Computed values

| Compound | Space group | Functional | Remark | Result |
|---|---|---|---|---|
| RhSn₂ | I4/mcm | MS2 | - | cell volume 237.6 Å³; number of formula units Z 4; volume per atom 19.80 Å³ |
| Y₂Al₃BN₆ | P3m1 | PBE | - | cell volume (Z = 1) 147.5 Å³; volume per atom 12.29 Å³ |
| rhenium dioxide | Pbcn | r2SCAN+rVV10 | - | cell volume (12 atoms) 123.8 Å³; volume per atom 10.32 Å³ |
| HfSi2C3 | Imm2 | PET-OMat-S (machine-learned potential) | - | cell volume (Z = 2) 146.3 Å³ |
| barium disilicide | I4₁/amd | r2SCAN+rVV10 | - | cell volume 305.5 Å³; number of formula units Z 4 |
| MnI2 | P-3m1 | rev-vdW-DF2 | not the ground state | cell volume (Z = 1) 98.67 Å³ |
| MnFe2Al | Fm-3m | LDA | not the ground state | cell volume 170.0 Å³; number of formula units Z 4 |
| Pt₂Ni₃Al₅ | C2/m | r2SCAN | - | cell volume 257.9 Å³; number of formula units Z 2 |
| Sr₅CaAg₄Zn₂ | C2/m | r2SCAN | - | cell volume 689.5 Å³; number of formula units Z 2; volume per atom 28.73 Å³ |
| Zr2SiAsSe2 | P-4m2 | r2SCAN+rVV10 | - | cell volume 113.8 Å³; number of formula units Z 1; volume per atom 18.96 Å³ |
| LiZrFe4Co6 | P4/mmm | PBE | - | cell volume (Z = 1) 147.2 Å³ |
| ZrTi4NbN6 | P3m1 | HSE12 | - | cell volume 118.5 Å³; number of atoms in the cell 12; volume per atom 9.875 Å³ |
| GeV2Se5 | Pm | r2SCAN+rVV10 | - | cell volume (32 atoms) 722.2 Å³ |
| rock-salt RbI | Fm-3m | PBEsol | - | cell volume (8 atoms) 388.9 Å³ |
| Rb₂NaTlZn₆O₈ | P2₁ | r2SCAN | - | cell volume 550.8 Å³; number of atoms in the cell 36 |
| La₂Co₃MnSi₄ | P4̄m2 | PBE | - | cell volume 162.9 Å³; number of formula units Z 1 |